According to r²SCAN+rVV10, the SiGe(110)/CuInSe2(110) heterojunction (remark: not checked against measurements) has a valence band offset ΔE_v (positive if lower in CuInSe2) of 0.15 eV and a conduction band offset ΔE_c (positive if lower in CuInSe2) of 0.82 eV. At the r²SCAN level, BaNi2Si (R-3m) shows a 300 K lattice-scattering resistivity in the basal plane of 12.59 micro-ohm cm, a c-axis electron-phonon resistivity at room temperature of 118.5 micro-ohm cm, a λ of 0.397 and a mean free path of electrons at room temperature of 6.091 nm. According to r²SCAN, CuF3 (R-3c) has a net magnetic moment μ of 0.00 μB/atom. According to r²SCAN+rVV10, BaFeTe3 (Aea2) has an enthalpy of formation of -0.83 eV per atom. At the r²SCAN level, Ti5GeSb3 (P63/mcm) shows a mean imaginary part of the interband dielectric function from 800 to 2500 nm of 43. At the PBEsol+DMFT level, the (100) surface of CoGe (Pnma) (5.4 Å film) shows a max. long-lived d moment (PM state) of 0.887 μ_B, a largest instantaneous d-shell magnetic moment of 1.578 μ_B and a quasiparticle mass enhancement of 2.945. At the r²SCAN level, MnRhPdSn (I-4m2) shows an elastic modulus c11 of 268 GPa, an elastic modulus c12 of 85.1 GPa, an elastic modulus c13 of 133 GPa, an elastic modulus c33 of 225 GPa, an elastic modulus c44 of 81.3 GPa and an elastic modulus c66 of -0.1 GPa. According to GGA-PBEsol, Sc2Cu2Al (P4/mbm) has an enthalpy of formation of -0.37 eV per atom. According to r²SCAN+U+rVV10, RbNaMnCl4 (P21/m) has a paramagnetic Curie temperature θ_p of -6.0 K. According to r²SCAN+U, Li2CrTiO4 (Pnma) has an average Bader charge of Li of 0.91 e, an average Bader charge of Cr of 1.79 e, an average Bader charge of Ti of 2.01 e and an average Bader charge of O of -1.40 e. According to r²SCANh, rock-salt KCl has a C33 of 45.9 GPa, a C44 of 6.6 GPa and a C66 of 6.6 GPa. In experiments on KCl (Fm-3m), the C44 is 6.3 GPa (300 K). According to r²SCAN, Sr5Ta4O15 (P-3c1) (calculated at 600 K) has a frequency at 50% cumulative lattice thermal conductivity for 100 nm grains of 75 cm^-1 and a frequency at 90% cumulative lattice thermal conductivity for 100 nm grains of 299 cm^-1. At the r²SCAN level, AgTeF6 (P-31c) shows an Im ε_inter at ħω = 0.5 eV of 0.08, an Im ε_inter at ħω = 0.75 eV of 0.10, an Im ε_inter at ħω = 1 eV of 0.00, an Im ε_inter at ħω = 1.25 eV of 0.98, an Im ε_inter at ħω = 1.5 eV of 3.6 and an Im ε_inter at ħω = 2 eV of 2.0. According to r²SCAN, CaZnOSe (P63mc) has an average Bader charge of Ca of 1.57 e, an average Bader charge of Zn of 0.92 e, an average Bader charge of O of -1.42 e and an average Bader charge of Se of -1.07 e. According to r²SCAN, Ba2Pt6SnP (C2/m) has a density of states at the Fermi level with spin-orbit coupling of 0.32 per eV per atom. According to r²SCAN+rVV10, LiMnO4·3H2O (P63mc) has a root-mean-square displacement of Li along one axis at 298 K of 0.139 Å, a root-mean-square displacement of Mn along one axis at 298 K of 0.112 Å, a root-mean-square displacement of O along one axis at 298 K of 0.142 Å and a root-mean-square displacement of H along one axis at 298 K of 0.199 Å. At the HSE06 with spin–orbit coupling level, Ag3AsS4 (Pmn21) shows an a-axis Seebeck coefficient α_a (undoped, T = 900 K) of -454 uV/K, a b-axis Seebeck coefficient α_b (undoped, T = 900 K) of -714 uV/K and a S_c (undoped, 900 K) of -744 uV/K. According to r²SCAN, A15 Mo3Si (calculated at 600 K) has a wavenumber below which vibrational modes carry 50% of the heat current of 113 cm^-1 and a wavenumber below which vibrational modes carry 90% of the heat current of 244 cm^-1. At the r²SCAN level, EuMn2As2 (P-3m1) shows a V_zz(Eu) of -1.17 ×10²¹ V/m², an asymmetry parameter η of the Eu EFG tensor of 0.00, a magnitude of the Eu quadrupole coupling constant of 25.5 MHz, a Eu NQR frequency ν_NQR (highest line) of 7.66 MHz, a V_zz(Mn) of -1.45 ×10²¹ V/m² and an asymmetry parameter η of the Mn EFG tensor of 0.00. According to r²SCAN, the (010) face of Ta3W (Cmcm) (top layer Ta3W, then Ta3W) has a surface energy γ of 2.80 J m-2. According to r²SCAN+rVV10, MgHgCd2S4 (I-42m) (calculated at 300 K) has a median heat-carrier MFP of 42 nm, a thermal-conductivity-weighted median phonon group velocity of 1.5 km s⁻¹ and a median lifetime of heat-carrying phonons of 23 ps. According to r²SCAN, ZnGeTeO6 (P-31c) has a mean Zn Bader volume of 9.3 Å3, a mean Ge Bader volume of 6.0 Å3, a mean Te Bader volume of 8.4 Å3 and a mean O Bader volume of 12.2 Å3. At the AMSET without the carriers' screening of phonons (r²SCAN's bands fitted to HSE06's, with spin-orbit coupling) level, ScVNi2Sn2 (R3m) shows a p-type carrier mobility at 600 K computed with AMSET of 22 cm²/Vs, a maximum p-type power factor at 600 K from AMSET of 63.0 μW/(cm K²), an AMSET thermopower at 600 K for 10¹⁹ cm⁻³ hole doping of 489 uV/K, a maximum p-type thermoelectric figure of merit at 600 K (assumed κ_L) of 1.41, an AMSET hole mobility along the second-best axis at 600 K of 32 cm²/Vs and a Fröhlich scattering rate for holes in the pristine material at 600 K of 40.8 per ps. According to GGA-PBEsol, a neutral Ag antisite on the Na site in NaAg3S2 (Fd-3m) (24 atoms per supercell, pure elements as reference) has a formation enthalpy of 2.11 eV.